Simulation summary

According to r2SCAN, hexagonal YCo6As4 [P-6m2, no. 187] has a field gradient Vzz (Y) of -3.78 ×10²¹ V/m² and a field gradient's asymmetry (Y) of 0.09. According to r²SCAN+rVV10, orthorhombic La7AsP5 [Cmcm, no. 63] has a field gradient Vzz (As) of 5.98 ×10²¹ V/m², a field gradient's asymmetry (As) of 0.70, a quadrupole coupling size (As) of 44.9 MHz and a highest NQR line (As) of 24.2 MHz. According to r2SCAN, monoclinic Pd8CuP2 [C2/m, no. 12] has a field gradient Vzz (Cu) of 0.41 ×10²¹ V/m², a field gradient's asymmetry (Cu) of 0.51, a quadrupole coupling size (Cu) of 2.19 MHz, a highest NQR line (Cu) of 1.14 MHz, a field gradient Vzz (P) of -1.57 ×10²¹ V/m² and a field gradient's asymmetry (P) of 0.88. According to r2SCAN, monoclinic Zr2Cr4Al3C3 [C2/c, no. 15] has a field gradient Vzz (Zr) of -1.75 ×10²¹ V/m², a field gradient's asymmetry (Zr) of 0.46, a quadrupole coupling size (Zr) of 7.45 MHz and a highest NQR line (Zr) of 2.15 MHz. According to r²SCAN+rVV10, tetragonal Ca2SnAs2 [P4/mbm, no. 127] has a field gradient Vzz (Ca) of 2.15 ×10²¹ V/m², a field gradient's asymmetry (Ca) of 0.58, a quadrupole coupling size (Ca) of 2.12 MHz, a highest NQR line (Ca) of 0.439 MHz, a field gradient Vzz (Sn) of -8.40 ×10²¹ V/m² and a field gradient's asymmetry (Sn) of 0.00. At the r2SCAN level, Li2P2S6 [C2/m] shows a field gradient Vzz (Li) of 0.155 ×10²¹ V/m², a field gradient's asymmetry (Li) of 0.11, a quadrupole coupling size (Li) of 0.150 MHz, a highest NQR line (Li) of 0.075 MHz, a field gradient Vzz (P) of -4.36 ×10²¹ V/m² and a field gradient's asymmetry (P) of 0.62. At the r2SCAN level, IrCuSn2 [P-3m1] shows a field gradient Vzz (Cu) of -6.42 ×10²¹ V/m², a field gradient's asymmetry (Cu) of 0.00, a quadrupole coupling size (Cu) of 34.1 MHz, a highest NQR line (Cu) of 17.1 MHz, a field gradient Vzz (Sn) of 9.96 ×10²¹ V/m² and a field gradient's asymmetry (Sn) of 0.00. According to r2SCAN, orthorhombic Y3RhPt2GaSn2 [Amm2, no. 38] has a field gradient Vzz (Rh) of 8.57 ×10²¹ V/m², a field gradient's asymmetry (Rh) of 0.44, a field gradient Vzz (Ga) of 1.02 ×10²¹ V/m², a field gradient's asymmetry (Ga) of 0.15, a quadrupole coupling size (Ga) of 4.20 MHz and a highest NQR line (Ga) of 2.11 MHz. According to r2SCAN, La2RhIn3 [Pmm2] has a field gradient Vzz (Rh) of 14.0 ×10²¹ V/m² and a field gradient's asymmetry (Rh) of 0.31. According to r2SCAN, orthorhombic BaIn [Cmcm, no. 63] has a field gradient Vzz (In) of 3.74 ×10²¹ V/m², a field gradient's asymmetry (In) of 0.63, a quadrupole coupling size (In) of 69.9 MHz and a highest NQR line (In) of 11.3 MHz. At the r2SCAN level, tetragonal Y3Ru2Cu [P4/mmm, no. 123] shows a field gradient Vzz (Ru) of 2.61 ×10²¹ V/m², a field gradient's asymmetry (Ru) of 0.00, a quadrupole coupling size (Ru) of 29.0 MHz, a highest NQR line (Ru) of 8.71 MHz, a field gradient Vzz (Cu) of -2.57 ×10²¹ V/m² and a field gradient's asymmetry (Cu) of 0.00. According to r²SCAN+U+rVV10, triclinic KTl2MnCl6 [P-1, no. 2] has a field gradient Vzz (K) of -1.67 ×10²¹ V/m², a field gradient's asymmetry (K) of 0.65, a quadrupole coupling size (K) of 2.43 MHz, a highest NQR line (K) of 1.30 MHz, a field gradient Vzz (Tl) of -5.35 ×10²¹ V/m² and a field gradient's asymmetry (Tl) of 0.41. At the r2SCAN level, tetragonal Mg5Pt4Cu [P4/mmm, no. 123] shows a field gradient Vzz (Cu) of 1.54 ×10²¹ V/m², a field gradient's asymmetry (Cu) of 0.00, a quadrupole coupling size (Cu) of 8.17 MHz and a highest NQR line (Cu) of 4.09 MHz. According to r2SCAN, monoclinic Hf4CoAuP2 [Pm, no. 6] has a field gradient Vzz (Co) of -5.23 ×10²¹ V/m², a quadrupole coupling size (Co) of 53.1 MHz and a highest NQR line (Co) of 11.4 MHz. At the r2SCAN level, tetragonal Ti5Te4 [I4/m, no. 87] shows a field gradient Vzz (Te) of -6.34 ×10²¹ V/m² and a field gradient's asymmetry (Te) of 0.95. According to r2SCAN, orthorhombic Ti5NbZn6 [Immm, no. 71] has a field gradient Vzz (Nb) of 4.38 ×10²¹ V/m², a field gradient's asymmetry (Nb) of 0.50, a quadrupole coupling size (Nb) of 33.9 MHz and a highest NQR line (Nb) of 5.54 MHz. At the r2SCAN level, tetragonal YPt2Ga2 [P4/nmm, no. 129] shows a field gradient Vzz (Y) of 4.94 ×10²¹ V/m² and a field gradient's asymmetry (Y) of 0.00. According to r2SCAN, hexagonal CaLaCu2 [P63/mmc, no. 194] has a field gradient Vzz (Ca) of 2.55 ×10²¹ V/m², a field gradient's asymmetry (Ca) of 0.00, a quadrupole coupling size (Ca) of 2.51 MHz, a highest NQR line (Ca) of 0.538 MHz, a field gradient Vzz (La) of -2.01 ×10²¹ V/m² and a field gradient's asymmetry (La) of 0.00. At the r²SCAN+rVV10 level, K2CeBr2Cl4 [C2/m] shows a field gradient Vzz (K) of -0.44 ×10²¹ V/m², a field gradient's asymmetry (K) of 0.71, a quadrupole coupling size (K) of 0.645 MHz, a highest NQR line (K) of 0.349 MHz, a field gradient Vzz (Ce) of -5.22 ×10²¹ V/m² and a field gradient's asymmetry (Ce) of 0.79. According to r2SCAN, monoclinic Pd8Ga2As [C2/m, no. 12] has a field gradient Vzz (Ga) of 2.86 ×10²¹ V/m², a field gradient's asymmetry (Ga) of 0.11, a quadrupole coupling size (Ga) of 11.8 MHz, a highest NQR line (Ga) of 5.92 MHz, a field gradient Vzz (As) of -2.94 ×10²¹ V/m² and a field gradient's asymmetry (As) of 0.72. According to r2SCAN, rhombohedral GdGaO3 (gadolinium orthogallate) [R-3c, no. 167] has a field gradient Vzz (Gd) of 21.1 ×10²¹ V/m², a field gradient's asymmetry (Gd) of 0.00, a quadrupole coupling size (Gd) of 647 MHz, a highest NQR line (Gd) of 323 MHz, a field gradient Vzz (Ga) of 1.35 ×10²¹ V/m² and a field gradient's asymmetry (Ga) of 0.00. According to r2SCAN, Sr2AuGaN [P21/m] has a field gradient Vzz (Ga) of -18.7 ×10²¹ V/m², a field gradient's asymmetry (Ga) of 0.41, a quadrupole coupling size (Ga) of 77.4 MHz, a highest NQR line (Ga) of 39.8 MHz, a field gradient Vzz (N) of 0.78 ×10²¹ V/m² and a field gradient's asymmetry (N) of 0.49. At the r2SCAN level, trigonal Y3SnS2 [P-3m1, no. 164] shows a field gradient Vzz (Sn) of -16.2 ×10²¹ V/m², a field gradient's asymmetry (Sn) of 0.00, a field gradient Vzz (S) of -0.89 ×10²¹ V/m², a field gradient's asymmetry (S) of 0.00, a quadrupole coupling size (S) of 1.49 MHz and a highest NQR line (S) of 0.744 MHz. According to r2SCAN, cubic La3Rh4Sn4 [I-43m, no. 217] has a field gradient Vzz (La) of -24.4 ×10²¹ V/m², a field gradient's asymmetry (La) of 0.00, a quadrupole coupling size (La) of 121 MHz, a highest NQR line (La) of 26.0 MHz, a field gradient Vzz (Rh) of -1.71 ×10²¹ V/m² and a field gradient's asymmetry (Rh) of 0.00. At the r2SCAN level, orthorhombic Zr3Rh [Cmcm, no. 63] shows a field gradient Vzz (Rh) of 11.8 ×10²¹ V/m² and a field gradient's asymmetry (Rh) of 0.39. According to r2SCAN, hexagonal MoCrGaC [P63mc, no. 186] has a field gradient Vzz (C) of 0.16 ×10²¹ V/m² and a field gradient's asymmetry (C) of 0.00. According to r2SCAN, NaAuF4 [I4/mcm] has a field gradient Vzz (Na) of 0.46 ×10²¹ V/m², a field gradient's asymmetry (Na) of 0.00, a quadrupole coupling size (Na) of 1.15 MHz, a highest NQR line (Na) of 0.576 MHz, a field gradient Vzz (F) of 21.7 ×10²¹ V/m² and a field gradient's asymmetry (F) of 0.08. According to r2SCAN, orthorhombic Y2Co2Al [Cmmm, no. 65] has a field gradient Vzz (Y) of -2.87 ×10²¹ V/m², a field gradient's asymmetry (Y) of 0.79, a field gradient Vzz (Co) of -4.17 ×10²¹ V/m², a field gradient's asymmetry (Co) of 0.74, a quadrupole coupling size (Co) of 42.3 MHz and a highest NQR line (Co) of 8.53 MHz. According to r²SCAN+rVV10, WMoS4 [Cmm2] has a field gradient Vzz (W) of -18.9 ×10²¹ V/m², a field gradient's asymmetry (W) of 0.03, a field gradient Vzz (Mo) of -7.06 ×10²¹ V/m², a field gradient's asymmetry (Mo) of 0.18, a quadrupole coupling size (Mo) of 3.76 MHz and a highest NQR line (Mo) of 1.12 MHz. At the r2SCAN level, karrooite (magnesium dititanate) [Cmcm, no. 63] shows a field gradient Vzz (Mg) of -0.097 ×10²¹ V/m², a field gradient's asymmetry (Mg) of 0.98, a quadrupole coupling size (Mg) of 0.467 MHz, a highest NQR line (Mg) of 0.124 MHz, a field gradient Vzz (Ti) of 1.72 ×10²¹ V/m² and a field gradient's asymmetry (Ti) of 0.17. According to r2SCAN, Sr2Ag4SbAs3 [P-4m2] has a field gradient Vzz (Sr) of 2.44 ×10²¹ V/m², a field gradient's asymmetry (Sr) of 0.06, a quadrupole coupling size (Sr) of 18.0 MHz, a highest NQR line (Sr) of 2.99 MHz, a field gradient Vzz (Sb) of -27.1 ×10²¹ V/m² and a field gradient's asymmetry (Sb) of 0.00. According to r2SCAN, Ca2Pb3(AsO4)3Cl [P63/m] has a field gradient Vzz (As) of -3.54 ×10²¹ V/m², a field gradient's asymmetry (As) of 0.89, a quadrupole coupling size (As) of 26.6 MHz, a highest NQR line (As) of 15.0 MHz, a field gradient Vzz (Cl) of -0.063 ×10²¹ V/m² and a field gradient's asymmetry (Cl) of 0.00.